With r2SCAN, we obtain for Rh4SbAs3 (Pm) a plasma frequency of 2.88 eV, a rms Fermi velocity of 3.42 ×10⁵ m/s, a resistivity times mean free path of 23.4 ×10⁻¹⁶ Ω m², a lowest plasma frequency of 2.49 eV, a highest plasma frequency of 3.14 eV and a resistivity times mean free path along best axis of 20.5 ×10⁻¹⁶ Ω m².
With r2SCAN, we obtain for SrZnO2 (Cmcm) (on the lattice of BaZnO2) a lowest optical phonon at the zone centre (negative if imaginary) of 26.45 cm⁻¹, a mean electronic relative permittivity of 3.930 and a long-wavelength refractive index (mean over directions) of 1.982.
With r2SCAN, we obtain for Li2CdSiO4 (Pnma) (300 K) a median speed (heat carriers along the worst direction) of 1.9 km/s and a median lifetime (heat carriers along the worst direction) of 35 ps.
Calculations on amorphous germanium-antimony-tellurium-selenium (22 at.% Ge, 15 at.% Sb, 33.4 at.% Te and 29.6 at.% Se) with r²SCAN+D3 (remark: a learned potential made the glass) yield a formation energy of -0.078 eV/atom.
With LDA, we obtain for Y2NiZn(110) surface (P4/mmm) (9.7 Å thick film) (remark: doubtful: it includes the strain energy of another functional's geometry) a surface energy of 1.24 J/m².
With HSE06, we obtain for the C-Sn pair (CO–SnIn) in bixbyite In2O3 (remark: C_O–Sn_In(+5) may not be converged) a metastable transition level above valence band (+6/+5) of 0.30 eV, a metastable transition level below conduction band (+6/+5) of 2.30 eV, a metastable transition level above valence band (+5/+4) of 2.58 eV and a metastable transition level below conduction band (+5/+4) of 0.02 eV.
With r2SCAN, we obtain for Na2Ni2C12O12·2H2O (P2_1/c) (remark: the magnetic order is undecided) a largest atomic moment of 1.68 μB, a magnetisation of 0.13 T and a lead of parallel spins over the best other order of 0.0 meV per magnetic atom.
Calculations on HfNb5Mo6 (Immm) with r2SCAN yield a resistivity times mean free path along worst axis of 8.56 ×10⁻¹⁶ Ω m².
With r2SCAN, we obtain for Y8GeSi3Se4 (R-3m) an interband ε2 (3 eV) of 8.0 and an interband ε2 (5 eV) of 7.0.
With r²SCAN0, we obtain for Cs2TaOBrCl4 (I4mm) a theoretical smallest direct gap of 4.573 eV.
Calculations on tetragonal Ti5Si4(001)/tetragonal MgF2(100), coincidence cell 2 with r²SCAN+rVV10 with HSE06 band edges (remark: this method failed a lab check: a barrier's change between two metals on one substrate) yield an electron barrier of 2.33 eV and a hole barrier of 7.30 eV.
With r²SCAN+rVV10, we obtain for AgBiSe2 (P-3m1) an electron density of states mass of 0.24 m_e, an effective density of conduction states at 300 K of 3e+18 per cm³, a distance to the next conduction band of 1.57 eV, a hole mass of 0.47 m_e, a hole density of states mass of 2.9 m_e and an effective density of valence states at 300 K of 1.2e+20 per cm³.
Calculations on Al2PAs (P-4m2) (-2% biaxial strain in the (110) plane) with r2SCAN yield a lattice constant a of 3.940 Å, a lattice constant c of 10.92 Å, a density of 3.135 g/cm³, a mean distance to the nearest neighbour of 2.390 Å, a shortest distance from Al to its first shell of neighbours of 2.369 Å and a longest distance from Al to its first shell of neighbours of 2.425 Å.
With r2SCAN, we obtain for K3BeF5 (I4/mcm) an electronic permittivity of 1.95, an ionic permittivity of 4.29, a refractive index of 1.40, a birefringence of 0.001, a reflectance below the gap of 0.027 and an electronic polarisability of 7.72 Å³ per formula unit.
Calculations on a randomly mixed alloy of TiTe0.476Se1.524 (P-3m1) with r²SCAN+rVV10 yield a mean nearest neighbour distances (Ti–Te) of 2.76 Å and a mean nearest neighbour distances (Ti–Se) of 2.55 Å.
Calculations on Mo2Rh5Pt2 (C2/m) with r2SCAN yield a states at the Fermi level per eV per atom of its element (Mo 4d) of 0.95, a states at the Fermi level per eV per atom of its element (Rh 4d) of 0.76 and a states at the Fermi level per eV per atom of its element (Pt 5d) of 0.63.